DFT results

Compound & System & Functional & Remark & Result \\
\hline
amorphous Si2N2O & interstitial N, mean over sites & HSE06 & this method failed its lab check in oxides; a learned potential made the glass & defect U_eff, charge state 0 0.33 eV; defect U_eff, charge state -1 1.87 eV \\
non-crystalline Al$_2$MgO$_4$ & holes trapped by the film itself, average over sites & HSE06 & this method failed its lab check; a learned potential made the glass & defect U_eff, charge state +1 -0.11 eV \\
non-crystalline HfSiO$_4$ & substitutional Ge impurity at the Hf site, average over sites & HSE06 & this method failed its lab check; a learned potential made the glass & defect U_eff, charge state -1 -0.66 eV \\
non-crystalline Hf$_2$Si$_2$N$_2$O$_5$ & substitutional P impurity at the Si site, average over sites & HSE06 & this method failed its lab check in oxides; a learned potential made the glass; only 1 of 6 sites gave a value & defect U_eff, charge state 0 -1.28 eV \\